## BaY2Se4 (Pnma)
DFT (r2SCAN) results
theoretical density: 5.14 g/cc
energy above the lowest-energy combination of other phases: -61 meV/atom
cohesive energy Ec: 5.23 eV per atom
observed: density 5.17 g/cm³ (CaFe2O4 type, X-ray)

## orthorhombic Ti2NbHfO8 (Cmmm)
DFT (r2SCAN) results
unit-cell edge length a: 6.633 Å
lattice parameter b: 6.677 Å
unit-cell parameter c: 6.153 Å
theoretical density: 6.034 g/cc
mean nearest-neighbour distance: 1.994 Å
min. internuclear distance: 1.981 Å

## wurtzite ZnO (P63mc), on the r2SCAN structure
DFT (PBEsol) results
remark: on the structure from r²SCAN, of the electrons alone, at long wavelengths
optical refractive index: 2.31
birefringence δ: 0.00797
observed: refractive index 2.013 (zincite, at 589 nm), size of the birefringence 0.016 (hexagonal, at 589 nm)

## CaInGa3 (Pmn21)
DFT (r2SCAN) results
CIELAB lightness L*: 86
a* (CIELAB colour): -2
CIELAB yellow-blue coordinate b*: 2
chroma in the CIE L*a*b* colour space: 3

## cubic CuMoNbTi (F-43m), +0.5% biaxial strain parallel to (001)
WC results
DOS within ~0.2 eV of EF: 1.006 states/eV per atom
mean magnitude of the group velocity on the Fermi surface: 3.348 10⁵ m/s

## tetragonal ZnPd6Ni (P4/mmm)
r²SCAN + spin-orbit coupling results
spin-only magnetisation: 0.22 T

## tetragonal InLa2CaN (P4/mmm)
r²SCAN+rVV10 results
remark: metallic, and in good metals electrons carry most of the heat
electronic contribution to the thermal conductivity (WF law, PBEsol, 300 K): 9.4 W/m-K
ratio of bulk modulus to shear modulus: 1.45
P-wave velocity VP: 4.74 km/s
transverse acoustic velocity: 2.84 km/s
mean acoustic wave velocity: 3.14 km/s
Debye characteristic temperature: 316 K
lower limit of lattice thermal conductivity: 0.66 W/m-K

## bilayer with CdI2 on top of BiI3
HSE06 with r²SCAN's spin-orbit shift results
computed bandgap of BiI3: 2.164 eV
computed bandgap of CdI2: 3.116 eV

## monoclinic Al3Nb4Y2C3 (C2/c)
DFT (r2SCAN) results
magnetic moment at the Y site: 0.04 μ_B

## orthorhombic C5H5Br2N (Pca2_1)
r²SCAN+rVV10 results
number of 2p electrons per carbon atom in filled states: 2.8
occupied C 2p band centre relative to the VBM: -5.56 eV
number of 1s electrons per hydrogen atom in filled states: 0.6
occupied H 1s band centre relative to the VBM: -6.52 eV
number of 2p electrons per nitrogen atom in filled states: 3.5
occupied N 2p band centre relative to the VBM: -7.29 eV

## NiO (R-3m), -1.5% uniaxial strain along [11-20]
WC+U results
largest local magnetic moment (spin contribution): 1.728 μ_B
observed: unstrained NiO (rhombohedral, R-3m): ordered moment 2 μB (for Ni, neutron diffraction)

## rhombohedral ZrTh3C4(01-18) slab (R-3m)
DFT (r2SCAN) results
remark: on (01−18), next to C and Th
N2 dissociation barrier starting from the gas-phase molecule at the r2SCAN level: 0.47 eV
dissociation barrier of adsorbed N2 (r2SCAN): 0.87 eV
r2SCAN energy of N2 fragments coadsorbed on neighboring sites: -2.53 eV